Calculated properties

Crystal, Space group, Theory, Result
Ag2ZnGeTe4, Pc, HSE06+D3, unit-cell volume 465.3 Å³; number of formula units Z 2; volume per atom 29.08 Å³
trigonal ZrMoC, P31m, PET-MAD-S 1.6 (machine-learned potential), unit-cell volume (Z = 3) 130.1 Å³; volume per atom 14.46 Å³
trigonal BaSr₂La₂YTe₆, P3̄m1, r2SCAN+rVV10, unit-cell volume 421.8 Å³; number of atoms in the cell 12
body-centered cubic sodium, -, MACE-MPA-0 (machine-learned potential), unit-cell volume 73.23 Å³; number of atoms in the cell 2